Formula  Symmetry  Functional  Theoretical band gap with spin-orbit coupling [eV]
Ac2MnSbS6  P21/c  r2SCAN meta-GGA  0.00
Hg4TeSe2S  I-42m  r2SCAN+rVV10  0.00
Ba2 Ga5 Pt1  Cmcm, no. 63  r2SCAN meta-GGA  0.00
Ag6 Ba12 Ir1  R-3, no. 148  r2SCAN meta-GGA  0.00
Ba6 Bi2 Rh1  P2_1/c, no. 14  r2SCAN+rVV10  0.00
Ag3 S3 Te1  P2_1/m, no. 11  r2SCAN meta-GGA  0.00
Co1 Hf2 Ni6  C2/m, no. 12  r2SCAN meta-GGA  0.00
Ba2 Sn3 Zn1  Fmmm, no. 69  r2SCAN meta-GGA  0.00
Ag5 Ca2 Pt5  Pmmm, no. 47  r2SCAN meta-GGA  0.00
Mg4 Pd2 Pt1  R-3m, no. 166  r2SCAN meta-GGA  0.00